Within r2SCAN meta-GGA, Mn₂WB₄ in Immm (remark: with spin-orbit coupling) is found to have a decomposition energy ΔE_d (compound minus competing phases) of 43 meV/atom. TiAsSe in Immm was studied in r2SCAN meta-GGA, where its average Bader charge of Ti equals 1.56 e, its average Bader charge of As equals -0.70 e and its average Bader charge of Se equals -0.86 e. Si substituting for P (4-fold site) in RbKAuP in Amm2 (1 in 8) was studied in r2SCAN+D3(BJ)-ATM, where its total spin moment m_s of the cell equals 1 μ_B and its maximum local spin moment equals 0.192 μ_B. SnRuMnTa in F4̄3m was studied in HSE06 hybrid DFT, where its high-frequency dielectric constant equals 19.5, its refr. index equals 4.42, its Δn equals 0.000, its R (below E_g) equals 0.398 and its clamped-ion polarisability equals 12.5 Å³ per formula unit. Within r2SCAN meta-GGA, Al₂Mg₂LiPTe₄ in P2₁/c is found to have an average volume per atom of 29.5 Å^3/atom. CuHPO₃·2H₂O in P2₁2₁2₁ was studied in HSE06 hybrid DFT, where its calculated E_gap equals 4.39 eV. Within r2SCAN+rVV10, Al(111) on Ta2O5(111) (B-type pentoxide structure) (remark: this method failed its lab check) is found to have a W_sep of 0.91 J m⁻², a work of adhesion (capped at twice the metal surface energy) of 0.91 J m⁻² and a contact angle of 97 °. Within r2SCAN meta-GGA, Mg₅SSe₄ in R3m is found to have a formation energy of -1.50 eV per atom.